DFT results

When Si₃GeSn₂ in Imm2, No. 44 is calculated with SevenNet-0 (machine-learned potential), the unit-cell volume is 305.1 Å³ and the number of atoms in the cell is 12.

We ran r²SCAN on Gd8Sc8W7TeO48 in P1 and found that its unit cell volume is 892.1 Å³ and its number of formula units Z is 1.

We ran GGA-PBEsol on AlCu₂Mo in P4/mmm, No. 123 and found that its unit cell volume (Z = 1) is 52.46 Å³.

When SnZrPb₂O₆ in Pmm2, No. 25 is calculated with GGA-PBEsol, the unit cell volume (Z = 1) is 140.4 Å³.

When B1 YS is calculated with r²SCAN, the conventional cell volume (Z = 4) is 168.8 Å³ and the volume per atom is 21.10 Å³.

When Nb₃Ti₃Hf₂Ge₂ in I-4m2, No. 119 is calculated with r²SCAN, the cell volume (Z = 2) is 355.4 Å³ and the volume per atom is 17.77 Å³.

We ran r²SCAN on NaK5P2 in P3m1 and found that its cell volume V is 267.2 Å³ and its number of formula units Z is 1.

When Al₃InTeSe₃ in Cm, No. 8 is calculated with rev-vdW-DF2, the volume of the conventional unit cell is 452.1 Å³ and the number of formula units Z is 2.

We ran PET-OMAD-S (machine-learned potential) on SnZnAu₂Se₄ in C2, No. 5 and found that its unit-cell volume is 407.4 Å³ and its number of atoms in the cell is 16.

We ran r²SCAN on rock-salt TaC in Fm-3m, No. 225 and found that its volume of the conventional unit cell (Z = 4) is 89.24 Å³.

When ordered Sn₀.₅Ge₀.₅ in P3m1, No. 156 is calculated with r²SCAN, the cell volume V is 94.99 Å³ and the number of atoms in the cell is 4.

We ran PET-OMat-S (machine-learned potential) on SnSi₅C₆ in P3m1, No. 156 and found that its cell volume V is 136.9 Å³ and its number of atoms in the cell is 12.

We ran LDA on TeSeO₆ in P6/mmm, No. 191 and found that its unit cell volume (24 atoms) is 318.5 Å³ and its volume per atom is 13.27 Å³.

When Mo₆WTa₂ in C2/m, No. 12 is calculated with EAM (force field), the conventional cell volume (Z = 2) is 289.9 Å³ and the volume per atom is 16.10 Å³.

We ran r²SCAN on AuCoFe₂N in P4/mmm, No. 123 and found that its cell volume is 57.85 Å³ and its number of formula units Z is 1.

We ran GGA-PBE on ordered Ge₀.₅Si₁.₅C₃ in Cm, No. 8 and found that its conventional cell volume is 197.6 Å³, its number of atoms in the cell is 20 and its volume per atom is 9.882 Å³.

When PuInMnCl₆ in P-31c, No. 163 is calculated with r²SCAN+U+rVV10, the conventional cell volume (18 atoms) is 538.4 Å³ and the volume per atom is 29.91 Å³.

We ran LDA on CaBa₃ in Fm-3m, No. 225 and found that its unit-cell volume is 787.2 Å³ and its number of formula units Z is 4.

When IrRh₂Ni in I4/mmm, No. 139 is calculated with r²SCAN, the conventional cell volume (8 atoms) is 105.0 Å³.

When Co3Ni3PdZn in P4mm is calculated with MACE-MPA-0 (machine-learned potential), the volume of the conventional unit cell is 95.19 Å³, the number of formula units Z is 1 and the volume per atom is 11.90 Å³.

We ran GGA-PBEsol on AgPtY₂ in Amm2, No. 38 and found that its conventional cell volume is 179.7 Å³ and its number of formula units Z is 2.

When BeZnSeTe in P3m1, No. 156 is calculated with r²SCAN, the cell volume is 273.7 Å³ and the number of atoms in the cell is 12.

We ran PET-OMAD-S (machine-learned potential) on Sc₂SbSe in P4/mmm, No. 123 and found that its unit cell volume is 88.82 Å³ and its number of atoms in the cell is 4.

We ran SevenNet-0 (machine-learned potential) on CuGeP₂ in Pmm2, No. 25 and found that its unit-cell volume (Z = 1) is 76.60 Å³.

We ran OFR2 on Ni₂PdGe₂Si in P4mm, No. 99 and found that its unit cell volume (6 atoms) is 82.74 Å³.

We ran r²SCAN on Ca6HgPoO2 in Fm-3m and found that its cell volume V (Z = 4) is 907.2 Å³ and its volume per atom is 22.68 Å³.

When Ca₂LiNS in P4/mmm, No. 123 is calculated with r²SCAN, the unit cell volume (5 atoms) is 87.70 Å³.

When In₄Ni₂Sc₃ in P-6, No. 174 is calculated with BEEF-vdW, the unit cell volume (9 atoms) is 178.9 Å³.

When Zr₂WHfC₄ in Pmmm, No. 47 is calculated with GGA-PBEsol, the unit cell volume (Z = 1) is 94.57 Å³.

We ran r²SCAN on Al2SiTe in C2/m and found that its cell volume is 426.6 Å³, its number of formula units Z is 4 and its volume per atom is 26.66 Å³.

We ran SOGGA on Ti₂ScN₃ in P-3m1, No. 164 and found that its unit cell volume (6 atoms) is 58.67 Å³.

We ran r²SCAN+U on FeSrO₃ in P2₁/m, No. 11 and found that its unit-cell volume (10 atoms) is 147.7 Å³.